DFT results

[DFT-HSE06] GaAlN2 in R-3m: calculated energy gap = 3.73 eV
[HSE06@PBE] dolomite CaMgC2O6, -3% biaxial strain in the (0001) plane: calculated energy gap = 7.22 eV